crystal & space group & functional & result \\
\hline
Hg3(AsO4)2 & P21/c & r2SCAN & electrons per atom (filled shells, O 2p) 5.0; band centre from the valence band top (filled shells, O 2p) -2.65 eV \\
Ta2WRu5B2 & P4/mbm & r2SCAN & electrons per atom (filled shells, Ta 5d) 3.7; band centre from the Fermi level (filled shells, Ta 5d) -3.24 eV; electrons per atom (filled shells, W 5d) 4.7; band centre from the Fermi level (filled shells, W 5d) -3.73 eV; electrons per atom (filled shells, Ru 4d) 7.2; band centre from the Fermi level (filled shells, Ru 4d) -3.65 eV \\
Na2MoO2F4·H2O & P212121 & r2SCAN+rVV10 & electrons per atom (filled shells, Mo 4d) 3.2; band centre from the valence band top (filled shells, Mo 4d) -3.77 eV; electrons per atom (filled shells, O 2p) 4.7; band centre from the valence band top (filled shells, O 2p) -1.81 eV; electrons per atom (filled shells, H 1s) 0.3; band centre from the valence band top (filled shells, H 1s) -5.58 eV \\
Y$_8$Ge$_5$Se & I$\bar{4}$ & r2SCAN & electrons per atom (filled shells, Y 4d) 2.0; band centre from the Fermi level (filled shells, Y 4d) -2.47 eV; electrons per atom (filled shells, Ge 4s) 1.4; band centre from the Fermi level (filled shells, Ge 4s) -8.46 eV; electrons per atom (filled shells, Ge 4p) 3.2; band centre from the Fermi level (filled shells, Ge 4p) -2.19 eV \\
La$_2$Sc & P$\bar{6}$2m & r2SCAN & electrons per atom (filled shells, La 5d) 2.5; band centre from the Fermi level (filled shells, La 5d) -1.07 eV; electrons per atom (filled shells, La 4f) 0.1; band centre from the Fermi level (filled shells, La 4f) -0.60 eV; electrons per atom (filled shells, Sc 3d) 1.6; band centre from the Fermi level (filled shells, Sc 3d) -0.75 eV \\
TiCoPtCu & Pmmm & r2SCAN & electrons per atom (filled shells, Cu 3d) 9.7; band centre from the Fermi level (filled shells, Cu 3d) -3.55 eV \\
Pt$_8$Al$_{21}$ & I4$_1$/a & r2SCAN & electrons per atom (filled shells, Pt 5d) 9.0; band centre from the Fermi level (filled shells, Pt 5d) -4.98 eV; electrons per atom (filled shells, Al 3p) 2.2; band centre from the Fermi level (filled shells, Al 3p) -4.65 eV \\
PtSn(NH$_3$)$_4$Cl$_6$ & Cmce & r2SCAN+rVV10 & electrons per atom (filled shells, Pt 5d) 8.6; band centre from the valence band top (filled shells, Pt 5d) -0.99 eV; electrons per atom (filled shells, Sn 5s) 1.1; band centre from the valence band top (filled shells, Sn 5s) -8.82 eV; electrons per atom (filled shells, Sn 5p) 1.1; band centre from the valence band top (filled shells, Sn 5p) -4.12 eV \\